Simulation summary

* Al2(Se2O5)(SeO3)2 (space group Pc, #7): r²SCAN molar heat capacity at constant volume at 50 K 46 J/(mol K), molar heat capacity at constant volume at 100 K 121 J/(mol K), molar heat capacity at constant volume at 200 K 235 J/(mol K), molar heat capacity at constant volume at 298 K 303 J/(mol K), molar heat capacity at constant volume at 600 K 382 J/(mol K), molar heat capacity at constant volume at 1000 K 408 J/(mol K)
* half-Heusler MnCuSb: r²SCAN molar heat capacity at constant volume at 50 K 26.7 J/(mol K), molar heat capacity at constant volume at 100 K 53.7 J/(mol K), molar heat capacity at constant volume at 200 K 68.4 J/(mol K), molar heat capacity at constant volume at 298 K 71.7 J/(mol K), molar heat capacity at constant volume at 600 K 74.1 J/(mol K), molar heat capacity at constant volume at 1000 K 74.7 J/(mol K)
* LiScO2 (space group I41/amd, #141): r²SCAN molar heat capacity at constant volume at 50 K 5.6 J/(mol K), molar heat capacity at constant volume at 100 K 24.0 J/(mol K), molar heat capacity at constant volume at 200 K 58.8 J/(mol K), molar heat capacity at constant volume at 298 K 76.4 J/(mol K), molar heat capacity at constant volume at 600 K 92.8 J/(mol K), molar heat capacity at constant volume at 1000 K 97.2 J/(mol K)
* ordered In0.25Ga0.75N (space group P3m1, #156): r²SCAN molar heat capacity at constant volume at 50 K 5.2 J/(mol K), molar heat capacity at constant volume at 100 K 14.6 J/(mol K), molar heat capacity at constant volume at 200 K 27.8 J/(mol K), molar heat capacity at constant volume at 298 K 36.2 J/(mol K), molar heat capacity at constant volume at 600 K 45.6 J/(mol K), molar heat capacity at constant volume at 1000 K 48.2 J/(mol K)
* CsSn (space group P-43n): r²SCAN molar heat capacity at constant volume at 50 K 36.4 J/(mol K), molar heat capacity at constant volume at 100 K 45.0 J/(mol K), molar heat capacity at constant volume at 200 K 48.6 J/(mol K), molar heat capacity at constant volume at 298 K 49.2 J/(mol K), molar heat capacity at constant volume at 600 K 49.8 J/(mol K), molar heat capacity at constant volume at 1000 K 49.8 J/(mol K)
* CuAsO4 (space group C2/m): r2SCAN+rVV10 molar heat capacity at constant volume at 50 K 11.4 J/(mol K), molar heat capacity at constant volume at 100 K 33.6 J/(mol K), molar heat capacity at constant volume at 200 K 75.0 J/(mol K), molar heat capacity at constant volume at 298 K 102.6 J/(mol K), molar heat capacity at constant volume at 600 K 134.4 J/(mol K), molar heat capacity at constant volume at 1000 K 144.0 J/(mol K)
* C5H9NO2PbS (space group P21, #4): r2SCAN+rVV10 molar heat capacity at constant volume at 50 K 46 J/(mol K), molar heat capacity at constant volume at 100 K 89 J/(mol K), molar heat capacity at constant volume at 200 K 148 J/(mol K), molar heat capacity at constant volume at 298 K 194 J/(mol K), molar heat capacity at constant volume at 600 K 296 J/(mol K), molar heat capacity at constant volume at 1000 K 369 J/(mol K)
* Ca2Bi (space group I4/mmm, #139): r2SCAN+rVV10 molar heat capacity at constant volume at 50 K 33.9 J/(mol K), molar heat capacity at constant volume at 100 K 57.6 J/(mol K), molar heat capacity at constant volume at 200 K 69.6 J/(mol K), molar heat capacity at constant volume at 298 K 72.3 J/(mol K), molar heat capacity at constant volume at 600 K 74.1 J/(mol K), molar heat capacity at constant volume at 1000 K 74.7 J/(mol K)
* phenakite-type Li2BeF4: r²SCAN molar heat capacity at constant volume at 50 K 18.9 J/(mol K), molar heat capacity at constant volume at 100 K 49.0 J/(mol K), molar heat capacity at constant volume at 200 K 97.3 J/(mol K), molar heat capacity at constant volume at 298 K 126.0 J/(mol K), molar heat capacity at constant volume at 600 K 158.9 J/(mol K), molar heat capacity at constant volume at 1000 K 168.7 J/(mol K) [experiment: heat capacity 32.33 cal/(mol K) (298 K)]
* Yb2O2S (space group P-3m1): r²SCAN molar heat capacity at constant volume at 50 K 22.5 J/(mol K), molar heat capacity at constant volume at 100 K 53.5 J/(mol K), molar heat capacity at constant volume at 200 K 91.0 J/(mol K), molar heat capacity at constant volume at 298 K 106.5 J/(mol K), molar heat capacity at constant volume at 600 K 119.5 J/(mol K), molar heat capacity at constant volume at 1000 K 123.0 J/(mol K)
* HfAuGa (space group F-43m, #216): r²SCAN molar heat capacity at constant volume at 50 K 26.4 J/(mol K), molar heat capacity at constant volume at 100 K 54.0 J/(mol K), molar heat capacity at constant volume at 200 K 68.4 J/(mol K), molar heat capacity at constant volume at 298 K 72.0 J/(mol K), molar heat capacity at constant volume at 600 K 74.1 J/(mol K), molar heat capacity at constant volume at 1000 K 74.7 J/(mol K)
* IrGeP (space group Pmn21, #31): r²SCAN molar heat capacity at constant volume at 50 K 12.3 J/(mol K), molar heat capacity at constant volume at 100 K 34.8 J/(mol K), molar heat capacity at constant volume at 200 K 57.6 J/(mol K), molar heat capacity at constant volume at 298 K 66.0 J/(mol K), molar heat capacity at constant volume at 600 K 72.3 J/(mol K), molar heat capacity at constant volume at 1000 K 73.8 J/(mol K)
* K6MnS4 (space group P63mc): r2SCAN+rVV10 molar heat capacity at constant volume at 50 K 96 J/(mol K), molar heat capacity at constant volume at 100 K 191 J/(mol K), molar heat capacity at constant volume at 200 K 248 J/(mol K), molar heat capacity at constant volume at 298 K 262 J/(mol K), molar heat capacity at constant volume at 600 K 271 J/(mol K), molar heat capacity at constant volume at 1000 K 273 J/(mol K)
* Sc3AlN2 (space group P63/mmc): r²SCAN molar heat capacity at constant volume at 50 K 11.4 J/(mol K), molar heat capacity at constant volume at 100 K 45.0 J/(mol K), molar heat capacity at constant volume at 200 K 97.2 J/(mol K), molar heat capacity at constant volume at 298 K 120.6 J/(mol K), molar heat capacity at constant volume at 600 K 141.6 J/(mol K), molar heat capacity at constant volume at 1000 K 146.4 J/(mol K)
* RaAl4S7 (space group Pmn21): r²SCAN molar heat capacity at constant volume at 50 K 66 J/(mol K), molar heat capacity at constant volume at 100 K 136 J/(mol K), molar heat capacity at constant volume at 200 K 218 J/(mol K), molar heat capacity at constant volume at 298 K 256 J/(mol K), molar heat capacity at constant volume at 600 K 287 J/(mol K), molar heat capacity at constant volume at 1000 K 295 J/(mol K)
* Sc3TlB (space group Pm-3m): r²SCAN molar heat capacity at constant volume at 50 K 38.5 J/(mol K), molar heat capacity at constant volume at 100 K 70.5 J/(mol K), molar heat capacity at constant volume at 200 K 99.5 J/(mol K), molar heat capacity at constant volume at 298 K 111.0 J/(mol K), molar heat capacity at constant volume at 600 K 121.0 J/(mol K), molar heat capacity at constant volume at 1000 K 123.0 J/(mol K)
* SrSnTeO6 (space group P312, #149): r²SCAN molar heat capacity at constant volume at 50 K 29.7 J/(mol K), molar heat capacity at constant volume at 100 K 70.2 J/(mol K), molar heat capacity at constant volume at 200 K 130.5 J/(mol K), molar heat capacity at constant volume at 298 K 166.5 J/(mol K), molar heat capacity at constant volume at 600 K 206.1 J/(mol K), molar heat capacity at constant volume at 1000 K 217.8 J/(mol K)
* Te3SeO8 (space group P-1, #2): r2SCAN+rVV10 molar heat capacity at constant volume at 50 K 53 J/(mol K), molar heat capacity at constant volume at 100 K 115 J/(mol K), molar heat capacity at constant volume at 200 K 192 J/(mol K), molar heat capacity at constant volume at 298 K 234 J/(mol K), molar heat capacity at constant volume at 600 K 278 J/(mol K), molar heat capacity at constant volume at 1000 K 292 J/(mol K)
* Sr2MgSb2 (space group Cmc21): r2SCAN+rVV10 molar heat capacity at constant volume at 50 K 56.0 J/(mol K), molar heat capacity at constant volume at 100 K 95.0 J/(mol K), molar heat capacity at constant volume at 200 K 115.5 J/(mol K), molar heat capacity at constant volume at 298 K 120.5 J/(mol K), molar heat capacity at constant volume at 600 K 123.5 J/(mol K), molar heat capacity at constant volume at 1000 K 124.5 J/(mol K)
* AuBrF6 (space group P21, #4): r2SCAN+rVV10 molar heat capacity at constant volume at 50 K 52.0 J/(mol K), molar heat capacity at constant volume at 100 K 95.2 J/(mol K), molar heat capacity at constant volume at 200 K 143.2 J/(mol K), molar heat capacity at constant volume at 298 K 167.2 J/(mol K), molar heat capacity at constant volume at 600 K 189.6 J/(mol K), molar heat capacity at constant volume at 1000 K 196.0 J/(mol K)
* MgCdSe2 (space group I-42d): r2SCAN+rVV10 molar heat capacity at constant volume at 50 K 36.4 J/(mol K), molar heat capacity at constant volume at 100 K 65.2 J/(mol K), molar heat capacity at constant volume at 200 K 87.6 J/(mol K), molar heat capacity at constant volume at 298 K 93.6 J/(mol K), molar heat capacity at constant volume at 600 K 98.4 J/(mol K), molar heat capacity at constant volume at 1000 K 99.2 J/(mol K)
* CsKNaSb (space group P-3m1, #164): r2SCAN+rVV10 molar heat capacity at constant volume at 50 K 60.4 J/(mol K), molar heat capacity at constant volume at 100 K 86.0 J/(mol K), molar heat capacity at constant volume at 200 K 96.0 J/(mol K), molar heat capacity at constant volume at 298 K 98.0 J/(mol K), molar heat capacity at constant volume at 600 K 99.2 J/(mol K), molar heat capacity at constant volume at 1000 K 99.6 J/(mol K)
* Zr2NiRuBi2 (space group I-42d, #122): r²SCAN molar heat capacity at constant volume at 50 K 46.2 J/(mol K), molar heat capacity at constant volume at 100 K 101.4 J/(mol K), molar heat capacity at constant volume at 200 K 134.4 J/(mol K), molar heat capacity at constant volume at 298 K 142.8 J/(mol K), molar heat capacity at constant volume at 600 K 147.6 J/(mol K), molar heat capacity at constant volume at 1000 K 148.8 J/(mol K)
* YAsS4 (space group P-1): r2SCAN+rVV10 molar heat capacity at constant volume at 50 K 35.4 J/(mol K), molar heat capacity at constant volume at 100 K 76.8 J/(mol K), molar heat capacity at constant volume at 200 K 118.8 J/(mol K), molar heat capacity at constant volume at 298 K 133.8 J/(mol K), molar heat capacity at constant volume at 600 K 145.2 J/(mol K), molar heat capacity at constant volume at 1000 K 148.2 J/(mol K)
* K2ReH9 (space group P-62m): r²SCAN molar heat capacity at constant volume at 50 K 44 J/(mol K), molar heat capacity at constant volume at 100 K 72 J/(mol K), molar heat capacity at constant volume at 200 K 103 J/(mol K), molar heat capacity at constant volume at 298 K 133 J/(mol K), molar heat capacity at constant volume at 600 K 202 J/(mol K), molar heat capacity at constant volume at 1000 K 248 J/(mol K)
* TaPtAl (space group F-43m, #216): r²SCAN molar heat capacity at constant volume at 50 K 16.8 J/(mol K), molar heat capacity at constant volume at 100 K 41.4 J/(mol K), molar heat capacity at constant volume at 200 K 62.4 J/(mol K), molar heat capacity at constant volume at 298 K 68.7 J/(mol K), molar heat capacity at constant volume at 600 K 73.2 J/(mol K), molar heat capacity at constant volume at 1000 K 74.1 J/(mol K)
* YPd2O4 (space group I41/a): r²SCAN molar heat capacity at constant volume at 50 K 20.3 J/(mol K), molar heat capacity at constant volume at 100 K 55.3 J/(mol K), molar heat capacity at constant volume at 200 K 106.4 J/(mol K), molar heat capacity at constant volume at 298 K 135.1 J/(mol K), molar heat capacity at constant volume at 600 K 162.4 J/(mol K), molar heat capacity at constant volume at 1000 K 170.1 J/(mol K)
* NiSi(BO3)2 (space group R-3): r2SCAN+U molar heat capacity at constant volume at 50 K 6 J/(mol K), molar heat capacity at constant volume at 100 K 32 J/(mol K), molar heat capacity at constant volume at 200 K 94 J/(mol K), molar heat capacity at constant volume at 298 K 139 J/(mol K), molar heat capacity at constant volume at 600 K 204 J/(mol K), molar heat capacity at constant volume at 1000 K 230 J/(mol K)
* Na2CrF4 (space group P21/c, #14): r2SCAN+U molar heat capacity at constant volume at 50 K 29.4 J/(mol K), molar heat capacity at constant volume at 100 K 81.9 J/(mol K), molar heat capacity at constant volume at 200 K 135.1 J/(mol K), molar heat capacity at constant volume at 298 K 154.0 J/(mol K), molar heat capacity at constant volume at 600 K 168.7 J/(mol K), molar heat capacity at constant volume at 1000 K 172.2 J/(mol K)
* HfRuIrGa (space group F-43m): r²SCAN molar heat capacity at constant volume at 50 K 25.2 J/(mol K), molar heat capacity at constant volume at 100 K 64.8 J/(mol K), molar heat capacity at constant volume at 200 K 88.8 J/(mol K), molar heat capacity at constant volume at 298 K 94.8 J/(mol K), molar heat capacity at constant volume at 600 K 98.4 J/(mol K), molar heat capacity at constant volume at 1000 K 99.2 J/(mol K)
* AgRh(PO4)2 (space group P-1, #2): r²SCAN molar heat capacity at constant volume at 50 K 31 J/(mol K), molar heat capacity at constant volume at 100 K 80 J/(mol K), molar heat capacity at constant volume at 200 K 155 J/(mol K), molar heat capacity at constant volume at 298 K 200 J/(mol K), molar heat capacity at constant volume at 600 K 263 J/(mol K), molar heat capacity at constant volume at 1000 K 284 J/(mol K)
* Sr2RhIrO8 (space group P-1, #2): r²SCAN molar heat capacity at constant volume at 50 K 44 J/(mol K), molar heat capacity at constant volume at 100 K 104 J/(mol K), molar heat capacity at constant volume at 200 K 186 J/(mol K), molar heat capacity at constant volume at 298 K 232 J/(mol K), molar heat capacity at constant volume at 600 K 278 J/(mol K), molar heat capacity at constant volume at 1000 K 292 J/(mol K)